Calculated properties

We ran r²SCAN on Ti7GeO16 (Pc) and found that its net magnetic moment is 0.00 μB per formula unit.
When Zr2V2PtSe10 (P3m1) is calculated with r²SCAN+rVV10 (remark: another spin order may be lower), the net magnetic moment is 2.28 μB per formula unit.
We ran MS-PBEl on KV2Br3Cl3 (Cm) (remark: another spin order may be lower) and found that its net magnetic moment is 5.00 μB per formula unit.
We ran PBEsol on MnFeNi6 (P4/mmm) and found that its net magnetic moment is 9.63 μB per formula unit.